Computed values

Y2MgRu3 (P6_3/mmc) | r2SCAN | formation energy -0.23 eV/atom
Hf3Co3GeSi2 (P-6) | LDA (remark: doubtful: it includes the strain energy of another functional's geometry) | formation energy -0.83 eV/atom
TiCu8 (I4/mmm) | r2SCAN | shear modulus 46.9 GPa | Young's modulus 128 GPa | Poisson ratio 0.36 | density 8.52 g/cm³ | hydrostatic bulk modulus 156 GPa | universal anisotropy index 2.8
C4H10Cl3N2O2U (P-1) | r2SCAN+rVV10 | electrons per atom (filled shells, U 5f) 3.2 | band centre from the valence band top (filled shells, U 5f) -0.13 eV | electrons per atom (filled shells, C 2p) 2.7 | band centre from the valence band top (filled shells, C 2p) -7.83 eV | electrons per atom (filled shells, O 2p) 4.9 | band centre from the valence band top (filled shells, O 2p) -7.55 eV